When L21 Rh2CuSn is calculated with PET-OMAD-S (machine-learned potential), the softest optical mode frequency at q = 0 (negative if unstable) is 168.1 cm⁻¹, the directionally averaged linear coefficient of thermal expansion (CTE) at room temperature is 10.64 10⁻⁶/K, the mode-averaged Grüneisen parameter at room temperature is 2.170, the C_p(300 K) is 96.84 J/(mol K) and the third-law entropy at 298.15 K is 137.20 J/(mol K).
We ran PBEsol+DMFT on Hf3FeIr2 (P4/mmm) (-1.2% biaxial strain in the (001) plane) and found that its Sommerfeld coefficient γ is 24.570 mJ/(mol K²).
Measurements on Ca3Al2 (amorphous) find a Sommerfeld coefficient of 1.97 ×10⁻⁴ k_B/K per atom (low-temperature specific heat) and a density of 1.96 g/cm³. We ran r2SCAN meta-GGA on Ca3Al2 (C2/c) and found that its energy above hull (E_hull) is 18 meV/atom, its cohesive energy per atom is 2.91 eV per atom, its density of states at the Fermi level is 0.56 per eV per atom, its bare electronic specific heat coefficient γ is 6.60 mJ/(mol K²) and its theoretical density is 1.99 g/cc.
When SrAl0.5Nb0.5O3 (alloy, cubic perovskite) is measured, the linear thermal expansion coefficient is 8.5 10⁻⁶/K (300 K). We ran DFT (PBEsol) on strontium aluminum niobate (Sr2AlNbO6) (I4/m) and found that its softest optical mode frequency at q = 0 (negative if unstable) is 17.56 cm⁻¹, its directionally averaged linear coefficient of thermal expansion (CTE) at room temperature is 9.011 10⁻⁶/K, its mode-averaged Grüneisen parameter at room temperature is 1.770, its C_p(300 K) is 196.7 J/(mol K) and its third-law entropy at 298.15 K is 200.2 J/(mol K).
We ran r2SCAN+U on Cu2CoO3 (Pmmn) and found that its heat capacity C_v at 50 K is 19.2 J/(mol K), its heat capacity C_v at 100 K is 54.0 J/(mol K), its heat capacity C_v at 200 K is 100.2 J/(mol K), its heat capacity C_v at 298 K is 122.4 J/(mol K), its heat capacity C_v at 600 K is 141.6 J/(mol K) and its heat capacity C_v at 1000 K is 146.4 J/(mol K).
In experiments on Nb3Al (A15, Pm-3n), the Sommerfeld coefficient is 36 mJ/(mol K²). When triniobium aluminide (Nb3Al) (P4/mmm) is calculated with PBEsol+DMFT, the Sommerfeld coefficient γ is 7.420 mJ/(mol K²).
Experimentally, Sb2Te3 (R-3m) has a heat capacity of 128.8 J/(mol K) (298 K). When rhombohedral antimony telluride (Sb2Te3) (R-3m) is calculated with r2SCAN+rVV10, the isobaric heat capacity at room temperature is 124.5 J/(mol K) and the mass-specific heat capacity at room temperature is 0.199 J g⁻¹ K⁻¹.
Experimentally, Mn5Si3 (P63/mcm) has a density of 6.02 g/cm³ (X-ray). We ran r2SCAN meta-GGA on Mn5Si3 (Cmmm) and found that its energy above hull (E_hull) is 121 meV/atom, its cohesive energy per atom is 4.03 eV per atom, its density of states at the Fermi level is 0.56 per eV per atom, its bare electronic specific heat coefficient γ is 10.56 mJ/(mol K²) and its theoretical density is 6.20 g/cc.
When Ni2AgCu5 (C2/m) (uniaxially strained by +2% along [001]) is calculated with PBEsol+DMFT, the Sommerfeld coefficient γ is 17.728 mJ/(mol K²).
We ran r2SCAN+rVV10 on (ZrO2)0.889(La2O3)0.111 glass (remark: a learned potential made the glass) and found that its phonon contribution to the entropy at room temperature is 2.43 k_B per atom and its E_ZPE is 64.5 meV/atom.
When B50C50 glass (at.%, 2.099 g/cc) is calculated with r2SCAN+rVV10 (remark: a learned potential made the glass), the phonon contribution to the entropy at room temperature is 0.855 k_B per atom and the E_ZPE is 136 meV/atom.
We ran PBEsol+DMFT on the (001) facet of Fe3Si4 (C2/m) (thickness t = 8.9 Å) and found that its Sommerfeld coefficient γ is 44.835 mJ/(mol K²).
We ran r2SCAN meta-GGA on CeCo2Al8 (Pbam) and found that its energy above hull (E_hull) is 0.0 meV/atom, its cohesive energy per atom is 4.29 eV per atom, its density of states at the Fermi level is 0.39 per eV per atom, its bare electronic specific heat coefficient γ is 10.0 mJ/(mol K²) and its theoretical density is 4.47 g/cc.
We ran r2SCAN meta-GGA on Sr2Mg6AgZn (R-3m) and found that its energy above hull (E_hull) is 88 meV/atom, its cohesive energy per atom is 1.88 eV per atom, its density of states at the Fermi level is 0.48 per eV per atom, its bare electronic specific heat coefficient γ is 11.4 mJ/(mol K²) and its theoretical density is 2.97 g/cc.
We ran r2SCAN meta-GGA on LaNiPd2Ga4 (R-3m) and found that its energy above hull (E_hull) is 94 meV/atom, its cohesive energy per atom is 4.14 eV per atom, its density of states at the Fermi level is 0.47 per eV per atom, its bare electronic specific heat coefficient γ is 8.88 mJ/(mol K²) and its theoretical density is 8.23 g/cc.
We ran r2SCAN meta-GGA on SrTb2O4 (Pnma) and found that its heat capacity C_v at 50 K is 30.8 J/(mol K), its heat capacity C_v at 100 K is 72.8 J/(mol K), its heat capacity C_v at 200 K is 125.3 J/(mol K), its heat capacity C_v at 298 K is 147.7 J/(mol K), its heat capacity C_v at 600 K is 166.6 J/(mol K) and its heat capacity C_v at 1000 K is 171.5 J/(mol K).
When BaAg2Hg2O4 (P4/nbm) is calculated with r2SCAN meta-GGA, the S_vib at 50 K is 62.1 J/(mol K), the S_vib at 100 K is 139.5 J/(mol K), the S_vib at 200 K is 245.7 J/(mol K), the S_vib at 298 K is 319.5 J/(mol K), the S_vib at 600 K is 464.4 J/(mol K) and the S_vib at 1000 K is 576.9 J/(mol K).
When BeCdGe2P4 (I-4) is calculated with DFT (PBEsol), the directionally averaged linear coefficient of thermal expansion (CTE) at room temperature is 4.901 10⁻⁶/K, the mode-averaged Grüneisen parameter at room temperature is 0.661, the C_p(300 K) is 170.08 J/(mol K) and the third-law entropy at 298.15 K is 202.00 J/(mol K).
When Hf3Mn3Ge2Si (P-62m) is calculated with r2SCAN meta-GGA, the energy above hull (E_hull) is 0.0 meV/atom, the cohesive energy per atom is 5.25 eV per atom, the density of states at the Fermi level is 0.36 per eV per atom, the bare electronic specific heat coefficient γ is 7.56 mJ/(mol K²), the theoretical density is 9.96 g/cc and the formation energy with SOC is -0.676 eV per atom.
When Zr2Ti2PbAs (I4mm) (on the lattice of Zr2Ti2PbSb) is calculated with PBEsol+DMFT, the Sommerfeld coefficient γ is 16.590 mJ/(mol K²).
When Pt2NiPdS8 (P-1) is calculated with PBEsol+DMFT, the Sommerfeld coefficient γ is 9.07 mJ/(mol K²).
We ran PBEsol+DMFT on the (11-20) surface of SrMg2Rh (R3m) (6.9 Å film) and found that its Sommerfeld coefficient γ is 6.332 mJ/(mol K²).
We ran PBEsol+DMFT on YCoIn5 (P4/mmm) (uniaxially strained by +1.6% along [001]) and found that its Sommerfeld coefficient γ is 7.105 mJ/(mol K²).
We ran r2SCAN meta-GGA on Zr2Pt3 (Cmcm) and found that its energy above hull (E_hull) is 38 meV/atom, its cohesive energy per atom is 6.83 eV per atom, its density of states at the Fermi level is 0.47 per eV per atom, its bare electronic specific heat coefficient γ is 5.60 mJ/(mol K²), its theoretical density is 14.18 g/cc and its formation energy with SOC is -1.114 eV per atom.